Calculations on a random alloy of W₀.₉₄₉Te₀.₀₅₁S₂ (space group R3m) with r2SCAN+rVV10 (remark: The semilocal gap was 0.05 eV narrower at other k-points than at the end members' valleys, so the gap is too wide by about that) yield a ⟨dNN(W–S)⟩ of 2.41 Å and a ⟨dNN(Te–S)⟩ of 2.63 Å. With HSE, we obtain for Nb at the W position (Nb_W) in amorphous O-W (25 at.% W, balance O) (remark: this method missed its lab check; a learned potential made the glass; only 2 of 6 sites gave a value) a 1σ site-to-site variation in the vertical trap level above EV, charge state change -1 to 0 of 0.02 eV. Calculations on Sc2MgAl (space group Fm-3m) with r²SCAN yield an interband contribution to ε2 at 0.5 eV of 10, an interband contribution to ε2 at 0.75 eV of 34, an interband contribution to ε2 at 1 eV of 21, an interband contribution to ε2 at 1.25 eV of 27, an interband contribution to ε2 at 1.5 eV of 31 and an interband contribution to ε2 at 2 eV of 20. Calculations on Ca₂AgRuO₆ (space group R3) with r²SCAN yield a Ps of 60.9 μC/cm², an upper limit of the energy barrier to polarisation reversal of 20.3 meV per atom, an upper limit on the depth of the polar energy well of 20.3 meV per atom, an upper limit of the intrinsic coercive field of 10.7 MV/cm and an energy of the nonpolar reference structure relative to the polar phase of 20.3 meV per atom.